silver aluminum telluride (AgAlTe2) in P-4m2 was studied in HSE06, where its volume of the conventional unit cell equals 123.1 Å³ and its number of formula units Z equals 1.
Within PBEsol, PdAu2 intermetallic in C2/m is found to have a volume of the conventional unit cell (12 atoms) of 193.4 Å³ and a volume per atom of 16.12 Å³.